With HSE06, we obtain for Cu10W8O29 (copper tungsten oxide) (C2/m) a magnetic moment of 0.00 μB/formula unit.

With PBEsol, we obtain for YPt2Ni intermetallic (P4/mmm) a magnetic moment of 0.33 μB/formula unit.

Calculations on CoPd2Pt intermetallic (Cm) with PBEsol (remark: another spin order may be lower) yield a magnetic moment of 2.96 μB/formula unit.

Calculations on Li2AgSb (lithium silver antimonide) (Cmcm) with r²SCANh yield a magnetic moment of 0.00 μB/formula unit.

With r2SCAN, we obtain for Y2Ni3RuP4 (yttrium nickel ruthenium phosphide) (P-4m2) a magnetic moment of 0.52 μB/formula unit.

With AM05, we obtain for Sc6Ru4FeCo intermetallic (P4/mmm) (remark: another spin order may be lower) a magnetic moment of 1.48 μB/formula unit.

With PBE+U, we obtain for perovskite CrScO3 (remark: other calculations of this phase find no net moment) a magnetic moment of 3.0 μB/formula unit.

Calculations on CsK2Ni2F9 (cesium potassium nickel fluoride) (P63/mmc) with PBE+U (remark: another spin order may be lower) yield a magnetic moment of 6.01 μB/formula unit.

Calculations on Lu3Al5O12 (lutetium aluminum oxide) (Ia-3d) with HSE06 yield a magnetic moment of 0.00 μB/formula unit.

With r2SCAN, we obtain for Ni2PdCu intermetallic (P4/mmm) a magnetic moment of 1.58 μB/formula unit.

With r²SCAN+rVV10, we obtain for AcFrPo2 (P63/mmc) a magnetic moment of 0.00 μB/formula unit.

Calculations on Ni7O8 (C2/m) with r²SCAN+U yield a magnetic moment of 0.00 μB/formula unit.

Calculations on Mn3As2 (Ibam) with r2SCAN yield a magnetic moment of 0.00 μB/formula unit.

With r²SCAN+D4, we obtain for PHF2 (P212121) a magnetic moment of 0.00 μB/formula unit.

With r2SCAN, we obtain for Pt6AlSn intermetallic (P4/mmm) a magnetic moment of 0.00 μB/formula unit.

Calculations on Co2NiPtCu6 intermetallic (Pm) with HSE06 (remark: doubtful: the cell isn't fully relaxed; another spin order may be lower) yield a magnetic moment of 5.27 μB/formula unit.

With mBEEF, we obtain for Ba2CaRuO6 (I4/m) (remark: not the ground state) a magnetic moment of 2.0 μB/formula unit.

With r2SCAN, we obtain for Mn3Fe4Co intermetallic (P2/m) (remark: doubtful; another spin order may be lower) a magnetic moment of 14.33 μB/formula unit.

With PBEsol, we obtain for Mn3Sn intermetallic (Pm-3m) (remark: not the ground state) a magnetic moment of 5.94 μB/formula unit.

With HSE06, we obtain for Tl2SrO2 (thallium strontium oxide) (P-3m1) a magnetic moment of 0.00 μB/formula unit.

Calculations on SrAu5 intermetallic (P6/mmm) with r2SCAN yield a magnetic moment of 0.00 μB/formula unit.

Calculations on In2Tl2PtPd3CaBa (Pm) with PBEsol yield a magnetic moment of 0.00 μB/formula unit.

Calculations on Cu3CoW4Nb4Ti4 (P-43m) with PBEsol (remark: another spin order may be lower) yield a magnetic moment of 0.83 μB/formula unit.

Calculations on SbFeO3 (Pnma) with HSE06 (remark: not the ground state) yield a magnetic moment of 5.00 μB/formula unit.

Calculations on AlInCd4Mg12Tl2Se18 (Pm) with r2SCAN yield a magnetic moment of 0.00 μB/formula unit.

With PBEsol, we obtain for KNdTe2 (potassium neodymium telluride) (R-3m) (remark: other calculations of this phase find no net moment) a magnetic moment of 3.0 μB/formula unit.

With r²SCAN+rVV10, we obtain for AuSbO2 (P1) a magnetic moment of 0.00 μB/formula unit.

With HSE06, we obtain for Ba2ZnP2 (barium zinc phosphide) (Ibam) a magnetic moment of 0.00 μB/formula unit.

Calculations on SrGa2 intermetallic (P6/mmm) with r2SCAN yield a magnetic moment of 0.00 μB/formula unit.

With r2SCAN, we obtain for ZrNb3Mn8 (Cm) a magnetic moment of 0.00 μB/formula unit.

With vdW-DF-cx, we obtain for ZnPdO3 (zinc palladium oxide) (R3c) a magnetic moment of 0.00 μB/formula unit.

With r2SCAN, we obtain for Rh3Be4 intermetallic (R-3m) a magnetic moment of 0.00 μB/formula unit.